Computed values

Crystal, Space group, System, Theory, Result
Cu2MgSiS4, I-42m, "(105) surface, ending in S over Cu, Si, S and S and, on the other side, ending in Cu over S and Mg", r²SCAN, avg. surface energy γs 0.58 J/m^2; energy separation of unfilled surface states below the conduction-band bottom 0.79 eV; mean tensile surface stress τ (in-plane average) 0.1 N/m
GaRh5Sc2B2, P4/mbm, "(210) slab, Sc-terminated, with Rh (out of Rh3Ga) and Sc beneath and, on the other side, Sc-terminated, with Rh2Ga (out of Rh3Ga) and Sc beneath", r²SCAN, avg. surface energy γs 2.35 J/m^2; mean tensile surface stress τ (in-plane average) 2.0 N/m
GaTi4C2, Cmcm, "(001) slab, Ti-terminated, with C beneath and, on the other side, TiGa-terminated, with Ti beneath", r²SCAN, avg. surface energy γs 2.17 J/m^2; mean tensile surface stress τ (in-plane average) 2.7 N/m
InAg2BS4, I-4, "(102) slab, S-terminated, with Ag2InBS2 beneath", r²SCAN, avg. surface energy γs 0.40 J/m^2; occupied surface-state energy relative to the VBM 0.30 eV; mean tensile surface stress τ (in-plane average) 0.1 N/m
NdB4, P4/mbm, "(221) slab, terminated by 2 B, with Nd beneath and, on the other side, Nd-terminated, with 4 B beneath", r²SCAN, avg. surface energy γs 1.97 J/m^2; mean tensile surface stress τ (in-plane average) 0.8 N/m
Ga4Pt13Y6, Im-3m, "(211) slab, terminated by a half layer of Pt, with Pt beneath and, on the other side, terminated by a half layer of Pt, with 2 Y beneath", r²SCAN, avg. surface energy γs 1.68 J/m^2; mean tensile surface stress τ (in-plane average) 1.2 N/m
Bi2CaBa3O9, P-3m1, "(0001) slab, BaO3-terminated, with Bi beneath and, on the other side, Bi-terminated, with 3 O beneath", r²SCAN, avg. surface energy γs 1.38 J/m^2; mean tensile surface stress τ (in-plane average) 0.2 N/m
Pd7Mn, Cmmm, "(110) slab, Pd-terminated, with Pd, Pd and Mn beneath and, on the other side, Pd-terminated, with Pd, Pd, Pd and Mn beneath", r²SCAN, avg. surface energy γs 1.83 J/m^2; mean tensile surface stress τ (in-plane average) 1.6 N/m
SrPt3Al2, P6/mmm, "(11-21) surface, ending in Pt over SrPt2Al2 and, on the other side, ending in SrPt2Al2 over Pt", r²SCAN, avg. surface energy γs 1.39 J/m^2; mean tensile surface stress τ (in-plane average) 1.5 N/m
Ti7AlN8, Fm-3m, "(111) slab, terminated by a half layer of Ti, with 4 N beneath", r²SCAN, avg. surface energy γs 3.37 J/m^2; mean tensile surface stress τ (in-plane average) -0.2 N/m
MoCaF6, R-3, "(0001) slab, terminated by 3 F, with Mo beneath and, on the other side, Ca-terminated, with 3 F beneath", r2SCAN+U, avg. surface energy γs 0.55 J/m^2; occupied surface-state energy relative to the VBM 0.44 eV; mean tensile surface stress τ (in-plane average) -0.9 N/m
AlFe2Si, Pm-3m, "(110) slab, AlFe2Si-terminated, with AlFe2Si beneath", r²SCAN, avg. surface energy γs 1.92 J/m^2; mean tensile surface stress τ (in-plane average) 0.3 N/m
SnIn2Mg, P4mm, "(001) slab, In-terminated, with In and Mg beneath and, on the other side, Sn-terminated, with Mg beneath", r²SCAN, avg. surface energy γs 0.31 J/m^2; mean tensile surface stress τ (in-plane average) 0.9 N/m
FeLu6Sb2, P-62m, "(0001) slab, Lu3Sb2-terminated, with Lu3Fe beneath and, on the other side, Lu3Fe-terminated, with Lu3Sb2 beneath", r²SCAN, avg. surface energy γs 1.26 J/m^2; mean tensile surface stress τ (in-plane average) 1.0 N/m
CdAl4As4Se, R3m, "(01-120) surface, ending in Se over CdAl4As4 and, on the other side, ending in CdAl4As4 over Se", r²SCAN, avg. surface energy γs 0.75 J/m^2; occupied surface-state energy relative to the VBM 0.29 eV; energy separation of unfilled surface states below the conduction-band bottom 0.57 eV; mean tensile surface stress τ (in-plane average) 0.5 N/m
Cu8O7, Cm, "(100) slab, O-terminated, with 4 Cu beneath and, on the other side, terminated by 2 O, with 3 Cu beneath", r²SCAN, avg. surface energy γs 0.89 J/m^2; mean tensile surface stress τ (in-plane average) 1.0 N/m
Sc2Y2O, P4/mmm, "(110) slab, Sc2O-terminated, with 2 Y beneath and, on the other side, terminated by 2 Y, with Sc2O beneath", r²SCAN, avg. surface energy γs 1.17 J/m^2; mean tensile surface stress τ (in-plane average) 1.2 N/m
V2YLaO8, I-4m2, "(110) slab, terminated by 2 O, with YV beneath and, on the other side, terminated by 2 O, with LaV beneath", r²SCAN, avg. surface energy γs 0.81 J/m^2; occupied surface-state energy relative to the VBM 0.45 eV; mean tensile surface stress τ (in-plane average) 1.5 N/m
InIr4Sr2Sb3, P-4m2, "(001) slab, Sb-terminated, with 2 Ir beneath and, on the other side, Sr-terminated, with Ir beneath", r²SCAN, avg. surface energy γs 1.05 J/m^2; mean tensile surface stress τ (in-plane average) 0.9 N/m
Co2LaGe2, I4/mmm, "(001) slab, Ge-terminated, with 2 Co beneath and, on the other side, La-terminated, with Ge beneath", r²SCAN, avg. surface energy γs 1.26 J/m^2; mean tensile surface stress τ (in-plane average) 0.7 N/m
HgCu2GeSe3S, Cm, "(110) slab, Se-terminated, with Cu and S beneath and, on the other side, Hg-terminated, with Se and Cu beneath", r²SCAN, avg. surface energy γs 0.43 J/m^2; mean tensile surface stress τ (in-plane average) 0.4 N/m
WBi2O6, Aea2, "(011) slab, O-terminated, with Bi, O and O beneath and, on the other side, O-terminated, with Bi beneath", r²SCAN, avg. surface energy γs 0.67 J/m^2; mean tensile surface stress τ (in-plane average) 0.0 N/m
Sr3Ti2O5F4, I4/mmm, "(101) surface, ending in F over TiO and, on the other side, ending in F over Sr", r²SCAN, avg. surface energy γs 0.88 J/m^2; mean tensile surface stress τ (in-plane average) 1.3 N/m
PdNb9As7, P-6, "(11-20) slab, Nb-terminated, with 3 As, Nb, 2 Nb and Nb2As3 beneath and, on the other side, terminated by 2 Nb, with As beneath", r²SCAN, avg. surface energy γs 1.79 J/m^2; mean tensile surface stress τ (in-plane average) 0.5 N/m
cubic Laves phase Cr2Nb, -, "(110) slab, Cr-terminated, with NbCr beneath and, on the other side, NbCr-terminated, with Cr beneath", r²SCAN, avg. surface energy γs 3.29 J/m^2; mean tensile surface stress τ (in-plane average) 3.3 N/m
LaCuIn, P-62m, "(11-21) surface, ending in CuIn over La and, on the other side, ending in 2 Cu over 2 La", r²SCAN, avg. surface energy γs 0.98 J/m^2; mean tensile surface stress τ (in-plane average) 1.2 N/m
Zr8N5, P-4m2, "(101) slab, terminated by a half layer of Zr, with Zr2N2 beneath and, on the other side, terminated by a half layer of Zr, with Zr2N beneath", r²SCAN, avg. surface energy γs 2.15 J/m^2; mean tensile surface stress τ (in-plane average) 2.0 N/m